Calculated properties

1. dicalcium hexaborate [P21/c, No. 14]: r²SCAN shear modulus G 63.8 GPa, Young's modulus 157 GPa, lateral contraction ratio ν 0.23, density 2.89 g cm⁻³, bulk modulus −V(∂P/∂V) 90.8 GPa, universal elastic anisotropy index 1.0
2. Br3 Cl1 K1 Rb1 Tl2 [Pm, No. 6]: GGA-PBEsol ΔEf -1.39 eV/atom
3. Ba6 Ni1 Pt2 [C2/m, No. 12]: r2SCAN+rVV10 EFG Vzz (Ni) 0.36 ×10²¹ V/m², asymmetry parameter η of the Ni EFG tensor 0.87, absolute value of eQV_zz/h at the nickel nucleus 1.41 MHz, highest Ni NQR frequency 0.788 MHz
4. As4 K12 O17 [P1, No. 1]: derived from HSE06, and from the study of self-trapping (r2SCAN+rVV10, with the carrier's self-interaction removed), with any spin-orbit correction calculated bandgap with any SOC correction, minus the depth of the hole polaron level 2.00 eV
5. Fe1 Mg1 Rh1 [P4/nmm, No. 129]: r²SCAN magnetic moment on the magnesium atom -0.04 μB, magnetic moment on the iron atom 3.18 μB, magnetic moment on the rhodium atom 0.62 μB
6. K2Tl3InBr6 [C2]: r²SCAN atomic volume 36.8 Å³/atom
7. Pt5 Si3 Sr1 [Cmcm, No. 63]: r²SCAN average Bader volume of Sr 18.4 Å3, average Bader volume of Pt 21.2 Å3, average Bader volume of Si 10.8 Å3
8. silver hexafluorotitanate [P42/mnm, No. 136], mobile electrons: HSE06 + SOC (remark: The electrons are so heavy that they may hop rather than move in bands, which the calculation assumes) Seebeck coefficient α for a doping density of 1e+18/cm³ at 300 K -686 uV/K, Seebeck coefficient α for a doping density of 1e+19/cm³ at 300 K -488 uV/K, Seebeck coefficient α for a doping density of 1e+20/cm³ at 300 K -294 uV/K, Seebeck coefficient α for a doping density of 1e+21/cm³ at 300 K -122 uV/K
9. Co2PdTa4Se12 [C2/m]: r2SCAN+rVV10 energy per unit area required to peel a layer from the bulk 22.1 meV/Å², exfoliation energy per atom 72 meV atom⁻¹, monolayer WF 5.36 eV, layer thickness between outermost atomic planes 5.26 Å, interlayer d-spacing of the bulk 6.56 Å
10. zirconium [P63/mmc, No. 194]: r²SCAN PDOS(EF) of zirconium 4d orbitals per eV per atom of Zr 1.16
11. beta-platinic oxide, [001] axis strained by -4.5%, remaining dimensions unchanged: GGA-PBEsol energy relative to the unstrained structure 33.88 meV atom⁻¹, axial stress under uniaxial loading (tensile positive) -22.16 GPa
12. Ca3 Ga1 P3 [Cmce, No. 64], T = 300 K: r²SCAN heat-carrier mean free path (median) 52 nm, median vg (heat carriers) 3.1 km s⁻¹, median phonon lifetime (heat-carrying modes) 12 ps
13. Ag2PbTe3 [Imm2]: HSE06 atomic volume 34.7 Å³/atom
14. Ba1 Ca2 O12 Y6 [P-6, No. 174]: r²SCAN square root of the c-axis mean-square displacement (MSD) of Ba at 298 K 0.095 Å, rms vibrational amplitude of barium in a direction perpendicular to c at 298 K 0.098 Å, square root of the c-axis mean-square displacement (MSD) of Ca at 298 K 0.091 Å, rms vibrational amplitude of calcium in a direction perpendicular to c at 298 K 0.089 Å, square root of the c-axis mean-square displacement (MSD) of Y at 298 K 0.061 Å, rms vibrational amplitude of yttrium in a direction perpendicular to c at 298 K 0.069 Å
15. Li7 O6 Ta1 [R3, No. 146], +1.2% equibiaxial strain in (0001): LDA atomic volume 9.1 Å³/atom
16. Ga2 S1 Te2 [Cc, No. 9]: GGA-PBEsol atomic volume 29.2 Å³/atom